Simulation summary

crystal	symmetry	method	result
RbNa₂AlF₆	P2₁/c, No. 14	r2SCAN meta-GGA	mean Bader basin volume (Rb) 25.4 Å³; mean Bader basin volume (Na) 8.5 Å³; mean Bader basin volume (Al) 3.0 Å³; mean Bader basin volume (F) 15.5 Å³
C₃H₄BrN₃O₃Pb	Pna2₁, No. 33	r2SCAN+rVV10	mean Bader basin volume (Pb) 22.7 Å³; mean Bader basin volume (C) 6.9 Å³; mean Bader basin volume (O) 17.1 Å³; mean Bader basin volume (N) 12.8 Å³; mean Bader basin volume (H) 3.0 Å³; mean Bader basin volume (Br) 37.8 Å³
Sr₃Rh₂Pd₂Sb₄	P3̄m1, No. 164	r2SCAN+rVV10	mean Bader basin volume (Sr) 19.8 Å³; mean Bader basin volume (Rh) 24.3 Å³; mean Bader basin volume (Pd) 26.3 Å³; mean Bader basin volume (Sb) 31.1 Å³
CaPtAuIn₂	P4/nmm, No. 129	r2SCAN meta-GGA	mean Bader basin volume (Ca) 15.4 Å³; mean Bader basin volume (Pt) 30.4 Å³; mean Bader basin volume (Au) 26.9 Å³; mean Bader basin volume (In) 21.1 Å³
Zr5CuPb3	P63/mcm	r2SCAN meta-GGA	mean Bader basin volume (Zr) 17.1 Å³; mean Bader basin volume (Cu) 19.3 Å³; mean Bader basin volume (Pb) 30.6 Å³
Sr₆PtAu₂	P2₁/c, No. 14	r2SCAN meta-GGA	mean Bader basin volume (Sr) 29.7 Å³; mean Bader basin volume (Pt) 47.5 Å³; mean Bader basin volume (Au) 57.3 Å³
Pt₂CuAg	R3m, No. 160	r2SCAN meta-GGA	mean Bader basin volume (Pt) 16.9 Å³; mean Bader basin volume (Cu) 10.8 Å³; mean Bader basin volume (Ag) 14.7 Å³
Ba₂AsS₃Cl	Pnma, No. 62	r2SCAN+rVV10	mean Bader basin volume (Ba) 26.5 Å³; mean Bader basin volume (As) 20.4 Å³; mean Bader basin volume (S) 29.2 Å³; mean Bader basin volume (Cl) 33.4 Å³
TaNbMoMn	F4̄3m, No. 216	r2SCAN meta-GGA	mean Bader basin volume (Ta) 15.7 Å³; mean Bader basin volume (Nb) 14.5 Å³; mean Bader basin volume (Mo) 17.9 Å³; mean Bader basin volume (Mn) 14.2 Å³
Ag3AuSeS	I213	r2SCAN meta-GGA	mean Bader basin volume (Ag) 18.3 Å³; mean Bader basin volume (Au) 21.4 Å³; mean Bader basin volume (Se) 24.2 Å³; mean Bader basin volume (S) 21.1 Å³
ZrPd₂Au	I4/mmm, No. 139	r2SCAN meta-GGA	mean Bader basin volume (Zr) 12.7 Å³; mean Bader basin volume (Pd) 17.3 Å³; mean Bader basin volume (Au) 19.6 Å³
CrPHS	R3m, No. 160	r2SCAN+rVV10	mean Bader basin volume (Cr) 8.9 Å³; mean Bader basin volume (P) 15.4 Å³; mean Bader basin volume (H) 8.7 Å³; mean Bader basin volume (S) 21.1 Å³
NpAs	Fm-3m	r2SCAN meta-GGA	mean Bader basin volume (Np) 22.4 Å³; mean Bader basin volume (As) 30.1 Å³
C10H18BF3NO3PS	P-1	r2SCAN+rVV10	mean Bader basin volume (C) 10.7 Å³; mean Bader basin volume (H) 6.2 Å³; mean Bader basin volume (B) 4.5 Å³; mean Bader basin volume (P) 11.0 Å³; mean Bader basin volume (O) 17.8 Å³; mean Bader basin volume (N) 13.0 Å³
Y2RhPt	Amm2	r2SCAN meta-GGA	mean Bader basin volume (Y) 15.3 Å³; mean Bader basin volume (Rh) 26.9 Å³; mean Bader basin volume (Pt) 28.9 Å³
Li₄Ba₃Sb₄	Immm, No. 71	r2SCAN+rVV10	mean Bader basin volume (Li) 4.2 Å³; mean Bader basin volume (Ba) 29.0 Å³; mean Bader basin volume (Sb) 52.6 Å³
Rh₂Zn	C2/m, No. 12	r2SCAN meta-GGA	mean Bader basin volume (Rh) 15.0 Å³; mean Bader basin volume (Zn) 10.8 Å³
BaAg₂ZnGa	Imm2, No. 44	r2SCAN meta-GGA	mean Bader basin volume (Ba) 26.9 Å³; mean Bader basin volume (Ag) 24.1 Å³; mean Bader basin volume (Zn) 19.6 Å³; mean Bader basin volume (Ga) 22.2 Å³
SrPmAgTe₃	P2₁/m, No. 11	r2SCAN+rVV10	mean Bader basin volume (Ag) 21.5 Å³; mean Bader basin volume (Sr) 20.7 Å³; mean Bader basin volume (Pm) 20.2 Å³; mean Bader basin volume (Te) 44.0 Å³
MgCo₆As₂P₂	Amm2, No. 38	r2SCAN meta-GGA	mean Bader basin volume (Mg) 5.4 Å³; mean Bader basin volume (Co) 10.9 Å³; mean Bader basin volume (As) 15.4 Å³; mean Bader basin volume (P) 15.2 Å³
Sc3ZrAu4	R-3m	r2SCAN meta-GGA	mean Bader basin volume (Sc) 11.0 Å³; mean Bader basin volume (Zr) 14.7 Å³; mean Bader basin volume (Au) 27.2 Å³
SrAu₂In₂	P4/nmm, No. 129	r2SCAN meta-GGA	mean Bader basin volume (Sr) 20.6 Å³; mean Bader basin volume (Au) 29.6 Å³; mean Bader basin volume (In) 22.7 Å³
HfZr₂Co₂	P4/mbm, No. 127	r2SCAN meta-GGA	mean Bader basin volume (Hf) 19.0 Å³; mean Bader basin volume (Zr) 14.9 Å³; mean Bader basin volume (Co) 19.3 Å³
LaAgZn₂	F4̄3m, No. 216	r2SCAN meta-GGA	mean Bader basin volume (La) 21.6 Å³; mean Bader basin volume (Ag) 23.0 Å³; mean Bader basin volume (Zn) 19.8 Å³